Simulation summary

formula; symmetry; system; method; result
Mn3Cr2Te8; P-3m1; (10-10) surface, terminated by half a plane of Te over 2 Te and MnCr2; r2SCAN+rVV10; work function φ 5.18 eV
ScCu4As2; P42/mnm; -; MACE-MPA-0 (machine-learned potential); V/N 14.9 Å3/atom
Mg3NbRh4; I4/mmm; -; DFT (r2SCAN); "interband contribution to ε2 at 3 eV 16; interband contribution to ε2 at 5 eV 8.5"
CrSn2; Fddd; -; DFT (r2SCAN); "bare Drude plasma energy 2.81 eV; lowest plasmon energy 14.77 eV; plasmonic quality factor −ε1/ε2 at 633 nm 0.17; percentage of solar radiation absorbed by an opaque slab 34 %; fraction of daylight transmitted by a 10-nm-thick film 15 %; interband ε2 averaged over 800–2500 nm 61"